First-principles data

C15H13Cl3N3NdO (P-1); r²SCAN+rVV10; CBM effective mass 6.70 m_0
C6H4F2 (P21/c); r²SCAN+rVV10; compression modulus 11 GPa
Ag2Ta2Se5 (P21/c); r²SCAN+rVV10; E_form -0.6 eV/atom
Bi2Sb2SeSTe4 (P2/m); r²SCAN+D3(BJ); mean atomic volume 31 Å^3/atom
La6TeBr8 (R-3); r²SCAN+rVV10; unscreened intraband plasma energy 2.71 eV; lowest principal unscreened plasma frequency 0.24 eV; lowest plasmon energy 3.06 eV; photon-energy span of the clear window above the plasmon 0.00 eV; negative of the ratio of the real to the imaginary part of the permittivity at 633 nm 0.22; αs (opaque sample) 52 %
CuSi2P3 (Cc); r²SCAN; square of the largest thickness-shear coupling factor k 0.4 %; highest e31,f under substrate clamping 0.24 C/m2; maximum piezoelectric energy-harvesting figure of merit (FOM) 0.5 GPa
CaAg2Sn (Fm-3m); r²SCAN; avg. Bader vol. (Ca) 13.2 Å³; avg. Bader vol. (Ag) 23.0 Å³; avg. Bader vol. (Sn) 26.8 Å³
Ca2PtP2 (C2/m); r²SCAN; calcium 3d density of states at the Fermi energy per eV per calcium atom 0.16; platinum 5d density of states at the Fermi energy per eV per platinum atom 0.31; phosphorus 3p density of states at the Fermi energy per eV per phosphorus atom 0.29